DFT results

| compound | space group | functional | result |
|---|---|---|---|
| NaGaS2 | P-6m2 | LDA | unit cell volume 184.0 Å³; number of formula units Z 2; volume per atom 23.00 Å³ |
| Ir₂CoAl | P3m1 | PBEsol | unit cell volume (Z = 1) 52.47 Å³ |